r²SCAN shifted to the HSE06 gap predicts that Y$_3$CrS$_6$ in Pnnm, No. 58 has a calculated E$_{onset}$ − E$_g$ of 0.74 eV, a threshold energy for direct absorption of 10 per micrometer of 2.74 eV, a linear absorption coefficient (direct transitions, 589 nm) of 3.2 per μm and a photovoltaic efficiency limit of a 0.5 μm film from direct optical transitions of 14.4 %.